{"compound": "NaCaMn3Si5O14(OH)", "space_group": "P-1", "method": "r2SCAN+U", "stiffness matrix element C24 [GPa]": 1.3, "stiffness matrix element C25 [GPa]": -1.7, "stiffness matrix element C26 [GPa]": -1.8, "stiffness matrix element C34 [GPa]": 16.5, "stiffness matrix element C35 [GPa]": 6.0, "stiffness matrix element C36 [GPa]": 0.0}
{"compound": "Cs2KIrO6", "space_group": "Fm-3m", "method": "DFT-PBEsol", "Poisson's ratio (Voigt–Reuss–Hill average)": 0.286, "polycrystalline longitudinal elastic wave velocity vl [km s⁻¹]": 3.489, "isotropic aggregate VS [km s⁻¹]": 1.911, "θD from the mean sound velocity [K]": 242.8}
{"compound": "lithium cuprate (Li2CuO2)", "space_group": "Immm", "method": "DFT (r2SCAN)", "ratio of bulk to shear moduli (K/G)": 2.00, "longitudinal wave velocity [km s⁻¹]": 6.68, "sound velocity vT (shear mode) [km s⁻¹]": 3.66, "average speed of sound [km s⁻¹]": 4.08, "Debye temperature θD [K]": 569, "glass limit of κ_lat [W m⁻¹ K⁻¹]": 1.7}
{"compound": "Sc11Pd4Au9", "space_group": "Cmmm", "method": "DFT (r2SCAN)", "resistivity–mean free path product along the worst axis [×10⁻¹⁶ Ω m²]": 23.7}